Calculated properties

According to r²SCAN, rhombohedral Ti3MoNi4 in R-3m has a cell volume (hexagonal axes) of 319.1 Å³, a number of atoms in the cell of 24 and a volume per atom of 13.30 Å³.
According to HSE06, orthorhombic Sc3AlO in Cmmm has a cell volume V of 339.4 Å³ and a number of atoms in the cell of 20.
At the GGA-PBE level, orthorhombic LiYSn in Pnma shows a volume of the conventional unit cell of 279.4 Å³ and a number of formula units Z of 4.
According to GGA-PBE, cubic Pb3NP in Pm-3m has a unit-cell volume of 125.4 Å³ and a number of formula units Z of 1.
According to SevenNet-0 (machine-learned potential), AgZnPO4 in I-4 has a volume of the unit cell (Z = 2) of 200.4 Å³.
According to HSE06, orthorhombic PbCd2HgSe4 in Ama2 has a cell volume V of 1014 Å³ and a number of atoms in the cell of 32.
According to r²SCAN, CoWN2 in P63/mmc has a unit-cell volume of 77.20 Å³ and a number of atoms in the cell of 8.
At the HSE06 level, tetragonal ZnAl2GeN4 in I-42m shows a cell volume of 173.6 Å³ and a number of atoms in the cell of 16.
At the r²SCAN level, RuO3 in P6322 shows a unit cell volume of 83.76 Å³ and a number of formula units Z of 2.
According to r²SCAN, monoclinic Li2MgSnS4 in Pc has a unit cell volume (Z = 2) of 355.9 Å³.
At the GGA-PBE level, monoclinic Co5AgPd in P21/m shows a volume of the unit cell of 177.7 Å³ and a number of formula units Z of 2.
According to rev-vdW-DF2, marcasite-type FeSe2 in Pnnm has a volume of the unit cell (6 atoms) of 98.76 Å³ and a volume per atom of 16.46 Å³.
At the r²SCAN level, hexagonal Na2TcPb in P-6m2 shows a unit cell volume of 2009 Å³ and a number of formula units Z of 20.
According to r2SCAN0, PbCrO4 in P21/c has a conventional cell volume (24 atoms) of 350.2 Å³ and a volume per atom of 14.59 Å³.
According to r²SCAN, In2NAs in P3m1 has a unit cell volume of 85.94 Å³, a number of formula units Z of 1 and a volume per atom of 21.49 Å³.
According to MACE-MPA-0 (machine-learned potential), cubic Al3Sn in Pm-3n has a cell volume V of 159.9 Å³ and a number of formula units Z of 2.
At the HSEsol level, monoclinic WBr2Cl4 in C2/m shows a cell volume of 412.4 Å³, a number of atoms in the cell of 14 and a volume per atom of 29.46 Å³.
According to GGA-PBEsol, HfZrSi2 in Pmc21 has a volume of the unit cell of 135.9 Å³, a number of formula units Z of 2 and a volume per atom of 16.99 Å³.
According to r²SCAN, monoclinic BaPbSe2 in C2/c has a volume of the conventional unit cell (Z = 4) of 546.2 Å³.
At the r²SCAN level, Hf8ON7 in Fm-3m shows a volume of the unit cell of 744.3 Å³ and a number of formula units Z of 4.
At the r2SCAN+D4 level, rhombohedral InGaSSe in R3m shows a unit-cell volume (hexagonal axes) of 612.1 Å³, a number of formula units Z of 6 and a volume per atom of 25.50 Å³.
At the GGA-PBEsol level, rhombohedral In4GaPAs4 in R3m shows a unit cell volume (hexagonal axes, 30 atoms) of 795.2 Å³.
According to r2SCAN+rVV10, triclinic RuZn16Sn15Sb16As16 in P1 has a unit cell volume (64 atoms) of 1763 Å³ and a volume per atom of 27.55 Å³.
At the Stillinger-Weber (force field) level, tetragonal ZnHgS2 in I-42d shows a unit-cell volume of 357.4 Å³ and a number of formula units Z of 4.
According to GGA-PBE, SmLuS2F2 in P63mc has a unit cell volume (12 atoms) of 240.4 Å³.
At the PET-OMat-S (machine-learned potential) level, orthorhombic MgB2C2 in Pnnm shows a cell volume V of 93.47 Å³ and a number of atoms in the cell of 10.
According to PET-OMat-S (machine-learned potential), orthorhombic Zr2Ti2VN5 in Immm (remark: not the ground state) has a unit-cell volume (20 atoms) of 212.5 Å³.
According to r²SCAN, hexagonal HfTe in P-6m2 has a unit cell volume (Z = 1) of 46.88 Å³.
According to r²SCAN, hexagonal Y2CoSi in P63/mmc has a unit cell volume (8 atoms) of 190.6 Å³.
At the r²SCAN level, rhombohedral KMg2BO3Br2 in R32 shows a unit cell volume (hexagonal axes, Z = 3) of 624.5 Å³.
At the r²SCAN level, tetragonal CsKU2O7 in P4/mmm shows a unit cell volume of 198.4 Å³ and a number of atoms in the cell of 11.
According to r²SCAN, orthorhombic RbB3O5 in P212121 has a unit cell volume of 450.0 Å³ and a number of formula units Z of 4.